Calculations on CaFe<sub>2</sub>SiP (100) (I4mm, no. 107) (7.7 Å thin film) with PBEsol+DMFT yield a Sommerfeld coefficient γ of 46.500 mJ/(mol K²).